Simulation summary

LiCrP₂O₇ [C2] was studied in r²SCAN+U, where its cell volume (Z = 2) equals 226.6 Å³.

RhTaMoO₇ [P2₁] was studied in r²SCAN+rVV10, where its cell volume (40 atoms) equals 458.8 Å³.

Within r²SCAN+U+rVV10, TlMnO₂ [P1̄] is found to have a cell volume (8 atoms) of 125.0 Å³.

Within r²SCAN+rVV10, FrAlS₃ [P2₁/c] is found to have a cell volume of 575.2 Å³ and a number of formula units Z of 4.

Within HSE06, HgYAuGa [F4̄3m] is found to have a cell volume (16 atoms) of 331.9 Å³.

Within PBEsol, ordered Na₀.₃₇₅Li₀.₆₂₅F [F222] is found to have a cell volume of 626.6 Å³ and a number of atoms in the cell of 64.

Within vdW-DF2, RbCu₂VS₄ [Ama2] is found to have a cell volume (Z = 4) of 794.6 Å³.

Within r2SCAN, Hg4[B3O5(OH)]2·H2O [P1] is found to have a cell volume of 367.7 Å³ and a number of atoms in the cell of 27.

Na₂GaAlSe₄ [I4̄2m] was studied in HSE06, where its cell volume equals 370.9 Å³ and its number of atoms in the cell equals 16.

In₂GaP₃ [Imm2] was studied in PBE+D3, where its cell volume (12 atoms) equals 287.0 Å³ and its volume per atom equals 23.91 Å³.

Cs2Ag2HfSe3S [P1] was studied in rev-vdW-DF2, where its cell volume (Z = 1) equals 281.2 Å³.

SiGe [Pmma] was studied in PBEsol, where its cell volume equals 85.17 Å³ and its number of formula units Z equals 2.

Within PBEsol, OsRhPtNi [Pmmm] is found to have a cell volume (4 atoms) of 53.13 Å³.

CaPt₃Si [I4mm] was studied in SevenNet-l3i5 (machine-learned potential), where its cell volume (10 atoms) equals 180.4 Å³.

ZrTiPd₂Cu₂In₂ [P4̄m2] was studied in vdW-DF3-opt2, where its cell volume equals 130.8 Å³ and its number of formula units Z equals 1.

Within r2SCAN, Pt₃RhO₅ [P2/m] is found to have a cell volume of 214.6 Å³ and a number of formula units Z of 2.

Within r²SCAN+rVV10, KBiP₂S₇ [P2₁/c] is found to have a cell volume (Z = 4) of 1064 Å³.

Within HSE06, VPd5 [Cmmm] is found to have a cell volume (12 atoms) of 178.7 Å³.

Within PET-MAD-S 1.6 (machine-learned potential), Y₂SiCrO₈ [I4̄] is found to have a cell volume (24 atoms) of 272.5 Å³ and a volume per atom of 11.35 Å³.

θ-Al₂O₃ was studied in rigid-ion Morse (force field), where its cell volume (Z = 4) equals 178.7 Å³.

BaS₃O₉ [Imm2] was studied in HSE06, where its cell volume (Z = 2) equals 528.3 Å³ and its volume per atom equals 20.32 Å³.

CaCu₃Si₂ [P6/mmm] was studied in r2SCAN, where its cell volume equals 90.21 Å³ and its number of atoms in the cell equals 6.

Within r²SCAN+U, CsCoF5 [P4/m] is found to have a cell volume (7 atoms) of 120.0 Å³.

Within GFN1-xTB (tight binding), Sn3Ge [P3m1] is found to have a cell volume of 124.7 Å³ and a number of atoms in the cell of 4.

Hf₄Ti₂Al₃N₃ [C2/c] was studied in r2SCAN, where its cell volume (48 atoms) equals 708.5 Å³.

Within PBEsol, Co₃Pd₂ [I4/mmm] is found to have a cell volume (10 atoms) of 122.1 Å³.

CdHg₂Zn₂Se₅ [R3m] was studied in PBEsol, where its cell volume (hexagonal axes, 60 atoms) equals 1569 Å³.

AgS₂ [Pa3̄] was studied in PET-OMAD-S (machine-learned potential), where its cell volume (Z = 4) equals 227.1 Å³.

Within r2SCAN, Sc4SnB2Se [P-6m2] is found to have a cell volume (Z = 1) of 149.8 Å³.

Within GAM, CaMgPd₂Ga₂ [P3̄m1] (remark: doubtful: it relaxed to a cell whose proportions differ from the given one's by over 8%) is found to have a cell volume of 117.5 Å³ and a number of formula units Z of 1.

NiAgCu4 [Cm] was studied in PBE, where its cell volume equals 153.0 Å³ and its number of formula units Z equals 2.

Within SevenNet-0 (machine-learned potential), Co₄P₄Te₃Se [Pc] is found to have a cell volume of 389.3 Å³, a number of atoms in the cell of 24 and a volume per atom of 16.22 Å³.